Calculated properties

With r²SCAN+U+rVV10, we obtain for Rb2NaTiCl6 (Immm) a hole effective density of states (Nv) at 300 K of 9e+19 cm⁻³, a splitting between the top valence band and the next same-spin band of 1.70 eV and an E_VBM − E_VBM(opposite spin) of 1.71 eV.